Simulation summary

Calculations on Sc3PdAu2In3 (#189) with r2SCAN yield a compression modulus of 105 GPa.
With r2SCAN+rVV10, we obtain for C3H7FeN2O2S (P-1) an E above hull of 386 meV per atom, a crystal binding energy relative to isolated atoms of 4.14 eV per atom and a mass per unit volume of 1.89 g/cm³.
Calculations on Li2BaGeSe2S2 (#5) with r2SCAN yield a band center ε_4p − E_VBM of occupied Se states of -1.61 eV, a per-atom electron population of the occupied S(3p) states of 5.0 and a band center ε_3p − E_VBM of occupied S states of -1.99 eV.
With r2SCAN+rVV10, we obtain for Cs3CaHg2Br9 (#164) an E above hull of 20 meV per atom, a crystal binding energy relative to isolated atoms of 2.81 eV per atom, a mass per unit volume of 4.95 g/cm³ and an E_form (SOC) of -1.516 eV per atom.
With r2SCAN, we obtain for Ba4Zn3Ga (#25) a C11 of 52.6 GPa, a C12 of 10.9 GPa, a C13 of 12.5 GPa, a C22 of 42.5 GPa, a C23 of 18.0 GPa and a C33 of 38.2 GPa.
Calculations on holes in SrSi7N10 (#7) with HSE06 + SOC yield a maximum PF/τ at 300 K of 9.1 ×10¹⁰ W/(m K² s), a maximum PF/τ at 600 K of 15 ×10¹⁰ W/(m K² s) and a maximum PF/τ at 900 K of 18 ×10¹⁰ W/(m K² s).
Calculations on MoMn2GeN (P4/mmm) with r2SCAN yield a per-atom electron population of the occupied Ge(4p) states of 3.1, a DOS-weighted average of E − E_F over occupied Ge 4p states of -4.08 eV, a per-atom electron population of the occupied N(2p) states of 4.2 and a DOS-weighted average of E − E_F over occupied N 2p states of -6.79 eV.
Calculations on Lu3Rh2Pt (#123) with LDA yield a heat of formation of -1.03 eV per atom.